First-principles data

Formula  Symmetry  Method  Remark  Total moment μ_tot [μB per formula unit]
monoclinic Ba4P2O  P2_1/c, #14  r2SCAN  -  0.00
tetragonal CsLiMoSe4  I-4, #82  r2SCAN+rVV10  -  0.00
tetragonal Ba2MnSi2O7  P-42_1m, #113  r2SCAN+U  -  0.00
monoclinic GeSiS3  P2_1/c, #14  r2SCAN+rVV10  -  0.00
AcFeO6Cl  P312  HSE12  another spin order may be lower  2.00
monoclinic BaCaAs2O7  C2, #5  r2SCAN+rVV10  -  0.00
cubic Mo4GaSe8  -  HSE06  another spin order may be lower  1.00
triclinic Gd7Ti8O26  P1, #1  r2SCAN+U  -  8.00